Pnma LaScO3 (111)/I4_1/amd Mo2N (101) junction, which rearranged by r²SCAN+rVV10 (remark: this method missed its lab check) → film material's bulk static relative permittivity normal to the interface 29.1, bulk ε_∞,zz of the film material (z along the film normal) 4.67
Pca2_1 ZrO2 (110)/Fm-3m Ag (110) junction by r²SCAN+rVV10 (remark: this method missed its lab check) → film material's bulk static relative permittivity normal to the interface 24.4, bulk ε_∞,zz of the film material (z along the film normal) 5.11